Simulation summary

C20H19NO4S in #1
functional: r2SCAN+rVV10 shifted to the HSE06 gap
principal refractive index at 589 nm (39° from b): 1.64
principal refractive index at 589 nm (57° from b): 1.79
n (λ = 589 nm, E at 33° to c): 1.89

P63/mmc C(0001) on R-3m BaNiF6(11-20)
functional: r2SCAN+rVV10
remark: this method failed a lab check: work of separation
ideal work of separation (W_sep): 0.37 J m-2

LiSnBr3 in #36
functional: r2SCAN+rVV10
energy cost of exfoliation per unit area (ΔE_exf): 12.4 meV/Å^2
energy of exfoliation: 71 meV/atom
exfoliation energy for a more favorable stacking order: 14.0 meV/Å^2

lead metasilicate (PbSiO3) in #13
functional: HSE06, corrected for spin-orbit coupling
formation enthalpy: -2.17 eV per atom
expt.: formation enthalpy -274.97 kcal/mol (298 K, crystalline)

TiMnFe4 in #216, (111)-oriented surface
functional: DFT-r2SCAN
E_surf: 2.29 J m-2

MnFe8Co3Ni4 in #99
functional: PET-OMat-S (machine-learned potential)
arithmetic mean of the Voigt and Reuss shear moduli: 67.96 GPa
Young's modulus (Voigt–Reuss–Hill average): 174.3 GPa
elastic modulus C11: 263.3 GPa
elastic modulus C12: 16.01 GPa
elastic modulus C13: 110.7 GPa
elastic modulus C33: 204.6 GPa

Cs2MoF6 in P-3m1
functional: derived from the RPA on the spins' coupling (on r2SCAN+U's orbitals)
remark: too small to rank the orders
RPA stabilization energy of the lowest antiferro- or ferrimagnetic order over FM: 0.1 meV per magnetic atom

MgIn2SnAs4 in #121, substitutional vanadium on the tin site
functional: r2SCAN+rVV10 with HSE06 band edges
spectral width of the emission at T = 300 K (h⁺ capture, initial q = -1): 0.19 eV

Pt2SnSe6 in #12
functional: DFT-HSE06
computed electronic band gap: 1.01 eV

Ni3NbO6 in #60
functional: r2SCAN+U
calculated density: 5.84 g/cm³
energy relative to the most stable decomposition products: 45 meV/atom

Ca2Ir3 in #71
functional: DFT-r2SCAN
AFM ordering temperature (TN): 317 K
magnetic transition temperature (MFA): 539 K
Curie–Weiss θ: 491 K
spin wave (SW) bandwidth WSW: 1020 meV
maximum magnon propagation speed: 37 km s⁻¹

WGe2 in I4/mmm, at 600 K
functional: DFT-r2SCAN
remark: metallic, and in good metals electrons carry most of the heat; by r2SCAN, their part is 27 W/(m K) at 300 K; the lattice part leaves out scattering by electrons, so may be too high
lattice thermal conductivity: 8.0 W/m·K
κ_lat without phonon-isotope scattering: 8.5 W/m·K
lattice thermal conductivity including grain-boundary scattering (100 nm grains): 6.5 W/m·K
lattice contribution to the thermal diffusivity: 3.0 mm²/s
volumetric heat capacity at constant volume: 2.71 MJ/(m³ K)
heat-capacity-weighted anharmonic linewidth-to-frequency ratio in percent: 1.0

Na2AuCuTe2 in #187
functional: DFT (LDA)
computed electronic band gap: 0.00 eV

CuGaBrCl3 in #1
functional: DFT-HSE06
computed electronic band gap: 3.73 eV

C17H13NO in #2
functional: DFT-HSE06
computed minimum vertical gap between the valence and conduction bands: 2.93 eV
computed SOC-corrected band gap: 2.92 eV

largely disordered Ca3Cr deposited on a-ZrO2, interfacial oxygen 7 nm⁻²
functional: r2SCAN with HSE06 band edges
remark: a learned potential made the glass; doubtful
p-type SBH: 4.358 eV

CoNiInSb in #4, (100)-oriented surface, 19.4 Å thin film
functional: DFT-HSE06
computed electronic band gap: 0.00 eV

CdZnF4 in #88
functional: DFT-r2SCAN
F-site Vzz: 6.14 ×10²¹ V/m²
ηQ(F): 0.87

hexagonal Zn(0001)/cubic ScPtSb(110) stack
functional: r2SCAN+rVV10 with HSE06 band edges
remark: this method failed a lab check: a barrier's change between two metals on one substrate
n-type SBH: 0.72 eV
p-type SBH: 0.05 eV

La2Pd3GeSi4 in P-4m2
functional: DFT-r2SCAN
unscreened Drude plasma energy: 4.01 eV
smallest eigenvalue of the unscreened plasma frequency tensor: 2.51 eV
ħω of the lowest plasmon: 15.35 eV
plasmonic FOM (−Re ε/Im ε) at 633 nm: 0.05
solar-weighted absorptance of an optically thick sample: 42 %
visible light transmittance of a 10 nm film: 26 %

TaCrGaC in #164
functional: DFT-r2SCAN
largest sphere-integrated spin magnetisation: 2.10 μB

C4H12ORe in #15
functional: r2SCAN+rVV10
n(O 2p) per atom summed over filled states: 4.6
occupied O 2p band center relative to the valence band maximum: -3.78 eV

ZnGa4ON4 in #36
functional: G₀W₀@r2SCAN (with r2SCAN's spin-orbit coupling added)
computed direct bandgap Eg,dir (G0W0 with SOC): 3.11 eV
computed G₀W₀+SOC gap difference Eg(direct) − Eg(fundamental): 0.00 eV

PtSnO in #129
functional: r2SCAN+rVV10
volume per atom: 15.1 Å3/atom

Sr2NiPdAl4 in #38
functional: DFT-r2SCAN
Ni-site Vzz: -2.63 ×10²¹ V/m²
ηQ(Ni): 0.84
magnitude of CQ(Ni): 10.3 MHz
maximum nickel nuclear quadrupole resonance (NQR) frequency: 5.73 MHz
Pd-site Vzz: 8.50 ×10²¹ V/m²
ηQ(Pd): 0.15

Sr7Au5 in C2/m
functional: DFT-r2SCAN
Drude plasma frequency: 2.40 eV
Fermi velocity vF (rms): 3.96 ×10⁵ m/s
bulk resistivity × electron mean free path: 36.6 ×10⁻¹⁶ Ω m²
lowest free-carrier plasma energy: 2.26 eV
largest principal value of ωp: 2.53 eV
best-axis ρλ: 33.0 ×10⁻¹⁶ Ω m²

orthorhombic germanium monosulfide, Ni_Ge center
functional: r2SCAN+rVV10 with HSE06 band edges
remark: further charges may be stable
zero-phonon line for hole capture in charge state -1: 0.95 eV
reorganization energy for hole capture by the q = -1 defect: 0.24 eV
mean phonon energy of the q → q + 1 hole-capture transition with q = -1: 25 meV
crossing-point barrier for nonradiative multiphonon hole capture by the center in charge state -1: 0.52 eV
luminescence peak if a centre of charge -1 captures a hole radiatively: 0.71 eV
spectral width of the emission at T = 300 K (h⁺ capture, initial q = -1): 0.27 eV

TiNiSi-type MnCoGe, Ge 3d core level, reference: germanium, in space group 227
functional: DFT-r2SCAN
BE relative to EF: 28.49 eV
XPS chemical shift: -0.87 eV
initial-state contribution to the core-level shift: -0.58 eV
BE shift due to core-hole screening: -0.29 eV

MgRh2Ga5 in #71
functional: DFT-r2SCAN
computed electronic band gap: 0.00 eV

MnIrZn2 in #139
functional: DFT-r2SCAN
imaginary part of the interband dielectric function at 3 eV: 14
imaginary part of the interband dielectric function at 5 eV: 7.7

Ga2B3N5 in #8, +1.5% biaxial strain in (010), no Poisson relaxation
functional: PET-MAD-S 1.6 (machine-learned potential)
strain-induced change in total energy: 8.100 meV/atom
average in-plane stress (tensile positive): 10.82 GPa

Sc2ZrCo3 in #164
functional: DFT-r2SCAN
3d-projected local density of states at the Fermi level per eV per scandium atom: 0.25
4d-projected local density of states at the Fermi level per eV per zirconium atom: 0.51
3d-projected local density of states at the Fermi level per eV per cobalt atom: 0.16